Simulation summary

Formula & Functional & Remark & Inverse interface capacitance with relaxed ions [m²/F] & Added equivalent oxide thickness with relaxed ions [Å] \\
\hline
Fm-3m MgO(100) on P42/mnm MoO2(001) & r²SCAN+rVV10 & an idealized interface; this method failed its lab check & -2.5 & -0.8 \\
niobium (110) (Im-3m) with an alumina (100) (C2/m) overlayer & r²SCAN+rVV10 & an idealized interface; this method failed its lab check & -0.6 & -0.2 \\
ML tungsten diselenide with a gallium oxide (0001) (R-3c) overlayer & r²SCAN+rVV10 & an idealized interface; this method failed its lab check & 2.5 & 0.9 \\
cobalt (10-11) (P6_3/mmc) with a tellurium dioxide (101) (P4_12_12) overlayer & r²SCAN+rVV10 & an idealized interface; this method failed its lab check & -1.5 & -0.5 \\
zirconium nitride (100) (Fm-3m) with an yttrium oxyfluoride (0001) (R-3m) overlayer & r²SCAN+rVV10 & an idealized interface; this method failed its lab check & 0.0 & 0.0 \\